Computed values

trigonal Rb<sub>3</sub>CaHg<sub>2</sub>Br<sub>9</sub> (P-3m1, #164) | r2SCAN+rVV10 | d<sub>NN</sub>(Hg–Br) 2.76 Å | d<sub>NN</sub>(Ca–Br) 2.81 Å | d<sub>NN</sub>(Rb–Br) 3.89 Å
film of fcc Ni(100) on orthorhombic CaMnO<sub>3</sub>(010) | r2SCAN+rVV10 (remark: this method failed a lab check: work of separation) | separation work 3.25 J/m^2
monoclinic Cs<sub>2</sub>PbCd<sub>2</sub>Te<sub>4</sub> (C2/m, #12) | r2SCAN+rVV10 | occupied Cd 4d band center relative to the valence band maximum -8.58 eV | Te 5s electron count per atom (filled states) 1.9 | occupied Te 5s band center relative to the valence band maximum -10.45 eV | Te 5p electron count per atom (filled states) 5.0 | occupied Te 5p band center relative to the valence band maximum -1.71 eV
monoclinic AgAlTeS (Cc, #9) | r2SCAN+rVV10 and r2SCAN (remark: signs depend on the cell's orientation) | piezoelectric coefficient e31 -0.03 C/m² | piezoelectric coefficient e32 0.07 C/m² | piezoelectric coefficient e33 0.03 C/m² | piezoelectric coefficient e35 0.07 C/m²
trigonal LaMn<sub>2</sub>Sb<sub>2</sub> (P-3m1, #164) | r2SCAN | near-Fermi-level density of states (DOS, window half-width ≈ 0.2 eV) 0.529 states/eV per atom | VRH shear modulus G 29.74 GPa | polycrystalline Young's modulus (Hill) 76.34 GPa | largest local magnetic moment (spin contribution) 4.130 μB | Poisson's ratio (Voigt–Reuss–Hill average) 0.284 | polycrystalline longitudinal sound velocity 4.021 km s⁻¹
monoclinic K<sub>3</sub>NaV<sub>2</sub>O<sub>7</sub> (C2/m, #12) | r2SCAN | m<sub>e</sub>* along b 4.3 m₀ | electron effective mass at 4° from [101] 6.5 m₀ | electron effective mass at 24° from the c axis 16 m₀
triclinic V<sub>3</sub>Se<sub>4</sub> (P-1, #2), +1.5% uniaxial strain along [001] | PBEsol+DMFT | maximum long-time d-shell magnetic moment in the paramagnetic phase 2.129 μB | largest unscreened (instantaneous) d-shell local moment 2.563 μB
monoclinic calcium magnesium tungstate (P2<sub>1</sub>/c, #14), O vacancy (V<sub>O</sub>) diffusion, ion charge: -2, path: the easiest | HSE06 on a learned potential's paths | migration energy 1.37 eV
hexagonal Y<sub>2</sub>HfN<sub>2</sub> (P6<sub>3</sub>/mmc, #194) | r2SCAN | density 7.63 g/cm3 | ΔE vs. competing phases 149 meV atom⁻¹ | atomisation energy per atom 6.28 eV per atom | electronic density of states at the Fermi level N(E<sub>F</sub>) 0.32 per eV per atom
SrCuAlSi2 (I-4m2) | r2SCAN | NN Si–Si separation 2.43 Å | d<sub>NN</sub>(Al–Si) 2.51 Å | d<sub>NN</sub>(Cu–Si) 2.51 Å | d<sub>NN</sub>(Sr–Si) 3.24 Å
tetragonal ordered In<sub>0.5</sub>Al<sub>0.5</sub>S (I4/mcm, #140) | r2SCAN | V/N 22.8 Å^3/atom
monoclinic praseodymium phosphate (P2<sub>1</sub>/c, #14) | r2SCAN | EFG V<sub>zz</sub> (P) -1.02 ×10²¹ V/m² | P-site field-gradient asymmetry parameter 0.54